L21 AlNbCo₂ | r2SCAN | E_AFM − EFM at the same geometry: 126.8 meV per magnetic atom | change in E_AFM − EFM per 1% volume expansion: -3.03 meV per magnetic atom | relative volume difference between parallel and antiparallel spin alignments (parallel minus antiparallel): -0.93 % | FM/AFM ratio of local magnetic moment magnitudes: 0.93
SrAg2 [Imma] | linear response in PBEsol | electron-phonon coupling constant λ: 0.17